- Au5Sn (No. 2): r²SCAN (ρλ)_max (worst transport axis) 12.7 ×10⁻¹⁶ Ω m²
- Zr2GeC MAX phase: r²SCAN (ρλ)_max (worst transport axis) 15.4 ×10⁻¹⁶ Ω m²
- Sr3Ca (No. 12): r²SCAN (ρλ)_max (worst transport axis) 49.0 ×10⁻¹⁶ Ω m²
- Zr2CuAs3 (P-4m2): r²SCAN (ρλ)_max (worst transport axis) 53.1 ×10⁻¹⁶ Ω m²
- PdVTe2 (No. 53): r2SCAN+rVV10 (ρλ)_max (worst transport axis) 112 ×10⁻¹⁶ Ω m²
- BaIr2In2 (No. 139): r²SCAN (ρλ)_max (worst transport axis) 21.9 ×10⁻¹⁶ Ω m²
- Zr2CuAu (No. 51): r²SCAN (ρλ)_max (worst transport axis) 16.8 ×10⁻¹⁶ Ω m²
- Zr4Zn2In5 (No. 10): r²SCAN (ρλ)_max (worst transport axis) 73.5 ×10⁻¹⁶ Ω m²
- Sc5Si2Te2 (Cmce): r²SCAN (ρλ)_max (worst transport axis) 41.2 ×10⁻¹⁶ Ω m², spin polarization P of the electric current 12 %
- Pt3Au5 (Cmmm): r²SCAN (ρλ)_max (worst transport axis) 11.3 ×10⁻¹⁶ Ω m²
- FrLiAm2O4 (No. 63): r²SCAN (ρλ)_max (worst transport axis) 603 ×10⁻¹⁶ Ω m², spin polarization P of the electric current 100 %
- Ba2Sr3Ge4 (No. 14): r²SCAN (ρλ)_max (worst transport axis) 128 ×10⁻¹⁶ Ω m², spin polarization P of the electric current 1 %
- GdUIr2 (P21/m): r²SCAN (ρλ)_max (worst transport axis) 21.2 ×10⁻¹⁶ Ω m², spin polarization P of the electric current -42 %
- Y3NbCo8 (No. 160): r²SCAN (ρλ)_max (worst transport axis) 22.1 ×10⁻¹⁶ Ω m², spin polarization P of the electric current 21 %
- MnNi2Zn2 (C2/m): r²SCAN (ρλ)_max (worst transport axis) 10.6 ×10⁻¹⁶ Ω m², spin polarization P of the electric current 57 %
- Fe2CoB2 (P4/mbm): r²SCAN (ρλ)_max (worst transport axis) 12.6 ×10⁻¹⁶ Ω m², spin polarization P of the electric current 54 %